We ran DFT (r2SCAN) on La3Mg2In4 in C2/m, #12 and found that its perceptual lightness L* is 78, its a* coordinate in CIELAB color space is 1, its CIELAB b* is 1 and its C* value in CIELAB color space is 1.